Simulation summary

DFT (PBEsol) gives NiAs-type IrSb an absolute entropy at 298.15 K of 82.96 J/(mol K).
DFT (r2SCAN) gives FeSn(s) a reaction volume change ΔV/V<sub>0</sub> (elements → compound) of -6.70 %, a formation energy (E<sub>form</sub>) of 1.186 kJ/mol and an energy above the convex hull of competing phases of 1.18 kJ/mol.
DFT (r2SCAN) predicts that Pt<sub>2</sub>AuB<sub>2</sub> (I4/mmm) has an energy above the hull (EAH) of 15 meV atom⁻¹, a cohesive energy per atom of 5.59 eV atom⁻¹, a density of states at the Fermi level of 0.22 per eV per atom, a γ<sub>bare</sub> of 2.60 mJ/(mol K²), a theoretical density of 15.73 g/cc and a formation energy with SOC of -0.139 eV atom⁻¹.
DFT (r2SCAN) gives La3IrAl3Sn2 (P-62m) an energy above the hull (EAH) of 105 meV atom⁻¹, a cohesive energy per atom of 4.82 eV atom⁻¹, a density of states at the Fermi level of 0.27 per eV per atom, a γ<sub>bare</sub> of 5.85 mJ/(mol K²), a theoretical density of 6.90 g/cc and a formation energy with SOC of -0.801 eV atom⁻¹.
DFT (r2SCAN) gives Sc<sub>3</sub>RuGa<sub>2</sub>AlGe<sub>2</sub> (Amm2) an energy above the hull (EAH) of 5 meV atom⁻¹, a cohesive energy per atom of 4.73 eV atom⁻¹, a density of states at the Fermi level of 0.24 per eV per atom, a γ<sub>bare</sub> of 5.04 mJ/(mol K²) and a theoretical density of 5.82 g/cc.
r²SCAN+rVV10 predicts that Ca<sub>8</sub>Bi<sub>5</sub>As (I-4) has an energy above the hull (EAH) of 19 meV atom⁻¹, a cohesive energy per atom of 3.47 eV atom⁻¹, a density of states at the Fermi level of 0.62 per eV per atom, a γ<sub>bare</sub> of 20.3 mJ/(mol K²), a theoretical density of 5.62 g/cc and a formation energy with SOC of -1.087 eV atom⁻¹.
PBEsol+DMFT gives Ru<sub>8</sub>Ag (I4/mmm) (at the lattice parameters of Ni<sub>8</sub>Ag) a linear specific heat coefficient γ of 16.398 mJ/(mol K²).
DFT (r2SCAN) predicts that SrY<sub>4</sub>In<sub>5</sub> (P4/mmm) has an energy above the hull (EAH) of 22 meV atom⁻¹, a cohesive energy per atom of 3.61 eV atom⁻¹, a density of states at the Fermi level of 0.56 per eV per atom, a γ<sub>bare</sub> of 13.2 mJ/(mol K²) and a theoretical density of 6.08 g/cc.
DFT (r2SCAN) gives LaZrNi<sub>2</sub>P<sub>2</sub> (P-3m1) an energy above the hull (EAH) of 29 meV atom⁻¹, a cohesive energy per atom of 5.52 eV atom⁻¹, a density of states at the Fermi level of 0.65 per eV per atom, a γ<sub>bare</sub> of 9.12 mJ/(mol K²) and a theoretical density of 6.71 g/cc.
DFT (r2SCAN) predicts that ScMgZn<sub>2</sub> (P6<sub>3</sub>/mmc) has an energy above the hull (EAH) of 36 meV atom⁻¹, a cohesive energy per atom of 2.46 eV atom⁻¹, a density of states at the Fermi level of 0.34 per eV per atom, a γ<sub>bare</sub> of 3.24 mJ/(mol K²) and a theoretical density of 4.60 g/cc.
a learned potential, harmonic, at constant volume, without any electrons' part, on a structure that the potential relaxed and DFT didn't gives MnAl<sub>7</sub>Nb<sub>8</sub>O<sub>31</sub>F (Pm) (element: F) a constant-volume heat capacity C<sub>V</sub> at 298 K (MLIP, harmonic approximation) of 840 J/(mol K).
PBEsol+DMFT predicts that TaWMoP<sub>3</sub> (R3) has a linear specific heat coefficient γ of 7.242 mJ/(mol K²).
PBEsol+DMFT gives YTiN2 (C2/m) a linear specific heat coefficient γ of 3.208 mJ/(mol K²).
r²SCAN+rVV10 predicts that amorphous P5Se70Te25 (remark: a learned potential made the glass) has a vibrational entropy at 300 K of 5.46 k_B per atom and a zero-point energy per atom of 23.6 meV atom⁻¹.
PBEsol+DMFT predicts that HfZrNb2N4 (P3m1) has a linear specific heat coefficient γ of 7.200 mJ/(mol K²).
r²SCAN+rVV10 predicts that LaSnSb<sub>2</sub> (C222<sub>1</sub>) has an energy above the hull (EAH) of 66 meV atom⁻¹, a cohesive energy per atom of 4.04 eV atom⁻¹, a density of states at the Fermi level of 0.53 per eV per atom, a γ<sub>bare</sub> of 5.00 mJ/(mol K²), a theoretical density of 7.00 g/cc and a formation energy with SOC of -0.720 eV atom⁻¹.
In experiments on TiRh (phase not stated), the Sommerfeld coefficient is 4.92 mJ/(mol K²) (low-temperature specific heat) and the density is 8.31 g/cm³. DFT (r2SCAN) gives TiRh (Cmmm) an energy above the hull (EAH) of 6 meV atom⁻¹, a cohesive energy per atom of 5.87 eV atom⁻¹, a density of states at the Fermi level of 0.96 per eV per atom, a γ<sub>bare</sub> of 4.52 mJ/(mol K²) and a theoretical density of 8.51 g/cc.
DFT (r2SCAN) predicts that non-crystalline iron-cobalt-boron (76 at.% Fe, 10 at.% Co and 14 at.% B) (remark: a learned potential made the glass; some cells are partly ordered) has a vibrational entropy at 300 K of 3.21 k_B per atom and a zero-point energy per atom of 44.6 meV atom⁻¹.
DFT (r2SCAN) gives Pd<sub>2</sub>Au<sub>8</sub>Zn (C2/m) an energy above the hull (EAH) of 36 meV atom⁻¹, a cohesive energy per atom of 3.48 eV atom⁻¹, a density of states at the Fermi level of 0.31 per eV per atom, a γ<sub>bare</sub> of 8.1 mJ/(mol K²), a theoretical density of 16.77 g/cc and a formation energy with SOC of -0.120 eV atom⁻¹.
DFT (r2SCAN) gives Mg3MnNi8 (R3m) an energy above the hull (EAH) of 24 meV atom⁻¹, a cohesive energy per atom of 3.96 eV atom⁻¹, a density of states at the Fermi level of 0.74 per eV per atom, a γ<sub>bare</sub> of 21.0 mJ/(mol K²) and a theoretical density of 6.55 g/cc.
DFT (r2SCAN) gives TaV<sub>2</sub>Ga (P4/mmm) an energy above the hull (EAH) of 59 meV atom⁻¹, a cohesive energy per atom of 5.25 eV atom⁻¹, a density of states at the Fermi level of 0.50 per eV per atom, a γ<sub>bare</sub> of 4.76 mJ/(mol K²), a theoretical density of 9.62 g/cc and a formation energy with SOC of -0.221 eV atom⁻¹.
r²SCAN+U predicts that perovskite InCrO<sub>3</sub> has a vib. entropy (50 K) of 5.0 J/(mol K), a vib. entropy (100 K) of 20.5 J/(mol K), a vib. entropy (200 K) of 57.0 J/(mol K), a vib. entropy (298 K) of 90.5 J/(mol K), a vib. entropy (600 K) of 165.0 J/(mol K) and a vib. entropy (1000 K) of 225.5 J/(mol K).
DFT (r2SCAN) predicts that Mg<sub>8</sub>Rh<sub>2</sub>In (C2/m) has an energy above the hull (EAH) of 89 meV atom⁻¹, a cohesive energy per atom of 2.67 eV atom⁻¹, a density of states at the Fermi level of 0.30 per eV per atom, a γ<sub>bare</sub> of 7.8 mJ/(mol K²) and a theoretical density of 3.76 g/cc.
DFT (r2SCAN) gives LaTaNbIr<sub>2</sub> (I-4m2) an energy above the hull (EAH) of 5 meV atom⁻¹, a cohesive energy per atom of 7.17 eV atom⁻¹, a density of states at the Fermi level of 0.62 per eV per atom, a γ<sub>bare</sub> of 7.35 mJ/(mol K²), a theoretical density of 12.45 g/cc and a formation energy with SOC of -0.665 eV atom⁻¹.